DFT results

According to DFT-r2SCAN, Zr11Sb18 in I-42d has a resistivity times mean free path along worst axis of 268 ×10⁻¹⁶ Ω m².

At the derived from diffusion Monte Carlo on cohesion (with LDA's fixed nodes) and from the RPA on formation and cohesion (on r2SCAN's orbitals) level, antimony (Sb) in I-43m shows a shortfall of the RPA's cohesive energy of -0.09 eV per atom.